DFT results

Q: What does DFT (PBEsol) give for Cr$_{5}$Si in Cmmm?
A: The formation energy from the elements is -0.20 eV per atom.

Q: What does r2SCAN+rVV10 give for SnS$_{2}$ (tin(IV) sulfide) in R-3m?
A: The vibrational contribution to the free energy at 50 K is 39 meV atom⁻¹, the vibrational contribution to the free energy at 100 K is 35 meV atom⁻¹, the vibrational contribution to the free energy at 200 K is 20 meV atom⁻¹, the vibrational contribution to the free energy at 298 K is -6 meV atom⁻¹, the vibrational contribution to the free energy at 600 K is -127 meV atom⁻¹ and the vibrational contribution to the free energy at 1000 K is -345 meV atom⁻¹.

Q: What does r2SCAN+rVV10 with HSE06 band edges give for monolayer WSSe (Se side down) on Au(100) (remark: this method failed a lab check: a barrier's change between two contacts, against spectra)?
A: The Φ$_{Bn}$ is 1.14 eV and the Φ$_{Bp}$ is 0.79 eV.

Q: What does r2SCAN with the coupling to phonons give for Sc6O5 in C2/m?
A: The γ (r2SCAN) is 20.55 mJ/(mol K²).

Task: estimate the HSE06 with spin–orbit coupling result for W$_{2}$CuBiO$_{8}$ in P-1.
Answer: thermopower of the undoped material at 900 K assuming DOS-proportional scattering -923 μV/K

Q: What does r2SCAN+U give for Rh$_{4}$Ni$_{3}$SrO$_{12}$ in Im-3?
A: The Drude plasma energy ħΩ_p is 1.81 eV, the root-mean-square Fermi velocity is 1.95 ×10⁵ m/s, the figure of merit ρ$_{0λ}$ is 31.8 ×10⁻¹⁶ Ω m² and the transport spin polarisation is 100 %.

Task: estimate the DFT (r2SCAN) result for Y3NiGaS7 in P63.
Answer: maximum on-site magnetic moment 1.37 Bohr magnetons, saturation magnetization 0.00 T and energy of the lowest non-ferromagnetic order relative to the ferromagnetic state -32 meV per magnetic atom

Task: estimate the r2SCAN with spin–orbit coupling result for Li$_{2}$BeH$_{4}$ (lithium tetrahydroberyllate) in P2$_{1}$/c.
Answer: valence-band spin splitting 0.00 meV, valence-band spin-splitting constant 0.00 eV Å, conduction-band spin splitting Δ$_{c}$ 0.00 meV and conduction-band spin-splitting constant α 0.00 eV Å

Task: estimate the HSE06 with spin-orbit coupling result for BiSnLa in Cmcm.
Answer: calculated energy gap 0.00 eV

Task: estimate the r2SCAN+rVV10 result for Ia-3 In2O3(100) on R-3 MgPdF6(01-12).
Answer: shortest nearest-neighbour distance across the interface 1.94 Å

Q: What does DFT (r2SCAN) give for Ag2Cu3F8 in C2/m?
A: The mean atomic volume is 13.7 Å³/atom.

Task: estimate the DFT (r2SCAN) result for BiCa$_{2}$Na$_{3}$O$_{6}$ in Fddd (for T = 600 K).
Answer: lattice thermal conductivity κ$_{L}$ 2.0 W/(m·K), isotopically pure κ$_{ph}$ 2.0 W/(m·K), lattice thermal conductivity κ$_{L}$ for 100 nm grains 1.6 W/(m·K), phonon thermal diffusivity D$_{ph}$ 0.68 mm²/s, C$_{V}$ 2.96 MJ/(m³ K) and heat-capacity-weighted anharmonic linewidth (% of frequency) 5.7